With PBEsol, we obtain for tetragonal BaO2 in I4/mmm a volume of the conventional unit cell of 96.14 Å³ and a number of atoms in the cell of 6.
With rVV10, we obtain for C2N2Te3 in Pnma a volume of the conventional unit cell of 713.8 Å³ and a number of formula units Z of 4.